GaAl3As2Bi2 [P3m1, #156] by PET-MAD-S 1.6 (machine-learned potential) -> unit-cell volume 219.6 Å³, number of formula units Z 1
Ra2AuI3 [P2_1/m, #11] by r²SCAN+rVV10 -> unit-cell volume 492.1 Å³, number of formula units Z 2
PbMoF6 [I4/m, #87] by GGA-PBEsol -> unit-cell volume 321.3 Å³, number of formula units Z 2, volume per atom 20.08 Å³
Nb3W4Mo [P4/mmm, #123] by TPSS -> unit-cell volume 132.2 Å³, number of atoms in the cell 8
CoTe [P6_3/mmc, #194] by r²SCAN -> unit-cell volume (Z = 2) 68.95 Å³
Mg3WO6 [R3, #146] by r²SCAN -> unit-cell volume (hexagonal axes, 30 atoms) 314.4 Å³
AgMnAuO4 [Imma, #74] by r²SCAN+U -> unit-cell volume 353.1 Å³, number of formula units Z 4
W2Se3S [P-6m2] by r²SCAN+rVV10 -> unit-cell volume 239.9 Å³, number of formula units Z 2
skutterudite LaOs4Sb12 by vdW-DF-cx -> unit-cell volume (34 atoms) 812.9 Å³
Y4BiS2 [Cmcm, #63] by r²SCAN -> unit-cell volume 707.0 Å³, number of atoms in the cell 28, volume per atom 25.25 Å³
Co2ZnGe2 [P-3m1, #164] by SevenNet-l3i5 (machine-learned potential) -> unit-cell volume 69.21 Å³, number of formula units Z 1, volume per atom 13.84 Å³
B2 LaMg [Pm-3m] by HSE06 -> unit-cell volume 63.10 Å³, number of atoms in the cell 2, volume per atom 31.55 Å³